Simulation summary

MgZn2Ga8 (space group C2/m) by r2SCAN meta-GGA (remark: metallic, and in good metals electrons carry most of the heat) → B/G 6.87, longitudinal elastic wave velocity (vl) 3.23 km s⁻¹, transverse acoustic velocity 1.13 km s⁻¹, average speed of sound 1.28 km s⁻¹, Debye temperature (ΘD) 147 K, minimum lattice thermal conductivity κ_min 0.46 W m⁻¹ K⁻¹
Sc2V2O7 (space group P-1) by r2SCAN+U → B/G 2.80, longitudinal elastic wave velocity (vl) 7.90 km s⁻¹, transverse acoustic velocity 3.89 km s⁻¹, average speed of sound 4.37 km s⁻¹, Debye temperature (ΘD) 557 K, minimum lattice thermal conductivity κ_min 1.6 W m⁻¹ K⁻¹
Ni3Mo2O8(TeO3) (space group C2/m) by r2SCAN+U → B/G 2.01, longitudinal elastic wave velocity (vl) 5.71 km s⁻¹, transverse acoustic velocity 3.12 km s⁻¹, average speed of sound 3.48 km s⁻¹, Debye temperature (ΘD) 451 K, minimum lattice thermal conductivity κ_min 1.3 W m⁻¹ K⁻¹
Ag3NSeO3 (space group R3c) by r2SCAN meta-GGA → B/G 5.14, longitudinal elastic wave velocity (vl) 3.26 km s⁻¹, transverse acoustic velocity 1.28 km s⁻¹, average speed of sound 1.45 km s⁻¹, Debye temperature (ΘD) 176 K, minimum lattice thermal conductivity κ_min 0.53 W m⁻¹ K⁻¹
SrLaRhO4 (space group I4mm) by r2SCAN meta-GGA → B/G 2.29, longitudinal elastic wave velocity (vl) 6.08 km s⁻¹, transverse acoustic velocity 3.19 km s⁻¹, average speed of sound 3.57 km s⁻¹, Debye temperature (ΘD) 442 K, minimum lattice thermal conductivity κ_min 1.2 W m⁻¹ K⁻¹
CuPd2Se4 (space group Fd-3m) by r2SCAN meta-GGA (remark: metallic, and in good metals electrons carry most of the heat) → B/G 3.54, longitudinal elastic wave velocity (vl) 4.15 km s⁻¹, transverse acoustic velocity 1.88 km s⁻¹, average speed of sound 2.12 km s⁻¹, Debye temperature (ΘD) 231 K, minimum lattice thermal conductivity κ_min 0.59 W m⁻¹ K⁻¹
Sc4GaN2S (space group P-6m2) by r2SCAN meta-GGA (remark: metallic, and in good metals electrons carry most of the heat) → B/G 1.41, longitudinal elastic wave velocity (vl) 7.71 km s⁻¹, transverse acoustic velocity 4.65 km s⁻¹, average speed of sound 5.14 km s⁻¹, Debye temperature (ΘD) 620 K, minimum lattice thermal conductivity κ_min 1.5 W m⁻¹ K⁻¹
Ca6Sb2ON (space group Fm-3m) by r2SCAN meta-GGA (remark: metallic, and in good metals electrons carry most of the heat) → B/G 1.33, longitudinal elastic wave velocity (vl) 5.72 km s⁻¹, transverse acoustic velocity 3.50 km s⁻¹, average speed of sound 3.87 km s⁻¹, Debye temperature (ΘD) 409 K, minimum lattice thermal conductivity κ_min 0.89 W m⁻¹ K⁻¹
Au8Zn (space group Immm) by r2SCAN meta-GGA (remark: metallic, and in good metals electrons carry most of the heat) → B/G 10.2, longitudinal elastic wave velocity (vl) 3.11 km s⁻¹, transverse acoustic velocity 0.92 km s⁻¹, average speed of sound 1.04 km s⁻¹, Debye temperature (ΘD) 121 K, minimum lattice thermal conductivity κ_min 0.41 W m⁻¹ K⁻¹
La4Se7S (space group P1) by r2SCAN+rVV10 → B/G 1.79, longitudinal elastic wave velocity (vl) 4.43 km s⁻¹, transverse acoustic velocity 2.51 km s⁻¹, average speed of sound 2.79 km s⁻¹, Debye temperature (ΘD) 282 K, minimum lattice thermal conductivity κ_min 0.61 W m⁻¹ K⁻¹
MnAgZn (space group P4/nmm) by r2SCAN meta-GGA (remark: metallic, and in good metals electrons carry most of the heat) → B/G 3.11, longitudinal elastic wave velocity (vl) 4.03 km s⁻¹, transverse acoustic velocity 1.91 km s⁻¹, average speed of sound 2.15 km s⁻¹, Debye temperature (ΘD) 258 K, minimum lattice thermal conductivity κ_min 0.71 W m⁻¹ K⁻¹
PdCrO4 (space group Cmmm) by r2SCAN meta-GGA → B/G 2.54, longitudinal elastic wave velocity (vl) 7.84 km s⁻¹, transverse acoustic velocity 3.98 km s⁻¹, average speed of sound 4.46 km s⁻¹, Debye temperature (ΘD) 617 K, minimum lattice thermal conductivity κ_min 1.9 W m⁻¹ K⁻¹
Mg8AgZn2 (space group Immm) by r2SCAN meta-GGA (remark: metallic, and in good metals electrons carry most of the heat) → B/G 2.03, longitudinal elastic wave velocity (vl) 4.95 km s⁻¹, transverse acoustic velocity 2.70 km s⁻¹, average speed of sound 3.01 km s⁻¹, Debye temperature (ΘD) 331 K, minimum lattice thermal conductivity κ_min 0.79 W m⁻¹ K⁻¹
CaTa2Ir2 (space group I4/mmm) by r2SCAN meta-GGA (remark: metallic, and in good metals electrons carry most of the heat) → B/G 2.75, longitudinal elastic wave velocity (vl) 4.36 km s⁻¹, transverse acoustic velocity 2.16 km s⁻¹, average speed of sound 2.42 km s⁻¹, Debye temperature (ΘD) 263 K, minimum lattice thermal conductivity κ_min 0.64 W m⁻¹ K⁻¹
Zr2TiPd4Sb4 (space group I-42m) by r2SCAN meta-GGA → B/G 2.53, longitudinal elastic wave velocity (vl) 4.73 km s⁻¹, transverse acoustic velocity 2.40 km s⁻¹, average speed of sound 2.69 km s⁻¹, Debye temperature (ΘD) 285 K, minimum lattice thermal conductivity κ_min 0.67 W m⁻¹ K⁻¹
CaYMo2O8 (space group I-4) by r2SCAN+U → B/G 3.08, longitudinal elastic wave velocity (vl) 5.67 km s⁻¹, transverse acoustic velocity 2.70 km s⁻¹, average speed of sound 3.04 km s⁻¹, Debye temperature (ΘD) 389 K, minimum lattice thermal conductivity κ_min 1.1 W m⁻¹ K⁻¹